First-principles data

| formula | symmetry | system | functional | remark | formation energy with the Fermi level at midgap [eV] |
|---|---|---|---|---|---|
| ordered In0.5Al0.5As | R3m | As(i), optimal growth conditions for forming the defect | r2SCAN+rVV10 with HSE06 band edges | - | 2.74 |
| GaSe | P-6m2 | Cl on Se's site, site 2g at 0 0 0.35, in the growth that favours it most | r2SCAN+rVV10 with HSE06 band edges | - | 1.21 |
| gamma-indium monoselenide | R3m | H(i), optimal growth conditions for forming the defect | r2SCAN+rVV10 with HSE06 band edges | - | 1.79 |
| Ta2Pt3Se8 | Pbam | Pt on Ta's site, in the growth that favours it most | r2SCAN with HSE06 band edges | - | 2.35 |
| calcium pyroantimonate | Imma | Si(Sb), Wyckoff 4d, x = 0.25, y = 0.25, z = 0.75, most favourable chemical potentials for this defect | r2SCAN with HSE06 band edges | further charges may be stable | 1.81 |
| platinum(II) sulfide | P42/m | vanadium substitutional on Pt, Wyckoff position 2c at (0, 0.5, 0), growth conditions giving the defect its lowest formation energy | r2SCAN with HSE06 band edges | further charges may be stable | 0.95 |
| gallium iodate | P63 | Si(Ga), in equilibrium with the host's decomposition products | r2SCAN with HSE06 band edges | further charges may be stable | 2.06 |
| ordered Ga0.125Al0.875N | Cm | Er(Ga), optimal growth conditions for forming the defect | r2SCAN with HSE06 band edges | - | 2.00 |
| LaTmO3 | Pnma | Zr on La's site, in the growth that favours it most | r2SCAN with HSE06 band edges | - | 0.40 |
| magnesium antimonide | P-3m1 | Fe(Mg), 2d position, fractional coordinates 1/3, 2/3, 0.37, growth conditions that best promote this defect | r2SCAN+rVV10 with HSE06 band edges | further charges may be stable | 1.12 |
| SrCaSi | Pnma | Li(Sr), optimal growth conditions for forming the defect | r2SCAN with HSE06 band edges | - | 0.92 |
| BaSi7P10 | P1 | P(Si), Wyckoff position 1a at (0.67, 0.38, 0.17), chemical potentials most favourable to the defect | r2SCAN with HSE06 band edges | further charges may be stable | 0.46 |
| rock-salt CaSe | Fm-3m | N on Se's site, in the growth that favours it most | r2SCAN+rVV10 with HSE06 band edges | - | 1.50 |
| CdSO4·H2O | P21/c | C on O's site, site 4e at 0.11 0.74 0.61, in the growth that favours it most | r2SCAN with HSE06 band edges | - | 4.54 |
| indium tellurate | P321 | Mg(In), Wyckoff 3f, x = 0.71, y = 0, z = 0.5, most favourable chemical potentials for this defect | r2SCAN with HSE06 band edges | further charges may be stable | 1.31 |
| Sr2TbAlSe5 | Cmc21 | Zr(Tb), optimal growth conditions for forming the defect | r2SCAN+rVV10 with HSE06 band edges | further charges may be stable | -0.35 |
| BiGaTeO6 | P312 | V(O), optimal growth conditions for forming the defect | r2SCAN with HSE06 band edges | further charges may be stable | 1.38 |
| Cu2HgSnSeS3 | Cm | Mg(Cu), optimal growth conditions for forming the defect | r2SCAN with HSE06 band edges | further charges may be stable | 0.22 |
| alpha-pentalithium aluminate | - | V(O), Wyckoff position 8c at (0.23, 0.24, 0.75), growth conditions giving the defect its lowest formation energy | r2SCAN with HSE06 band edges | further charges may be stable | 0.66 |
| 1T-HfSe2 | P-3m1 | Zr on Hf's site, in the growth that favours it most | r2SCAN+rVV10 with HSE06 band edges | - | 0.02 |
| MgSn2O5 | Cmcm | V(Sn), optimal growth conditions for forming the defect | r2SCAN with HSE06 band edges | further charges may be stable | 6.66 |
| HgInAsSe | R3m | Hg(In), optimal growth conditions for forming the defect | r2SCAN+rVV10 with HSE06 band edges | - | 1.02 |
| Ag2SeF6 | P42/mnm | Ag vacancy, in the growth that favours it most | r2SCAN with HSE06 band edges | further charges may be stable; By its imaginary polar vibration the perfect crystal would distort at 0 K, and these numbers are for the undistorted form; Its formation energy is below zero at every Fermi level, so either the crystal takes up this defect in bulk, or a competing phase that would limit it isn't listed | -1.58 |
| cinnabar-type mercury selenide | P3221 | Co(Hg), optimal growth conditions for forming the defect | r2SCAN+rVV10 with HSE06 band edges | further charges may be stable | 0.55 |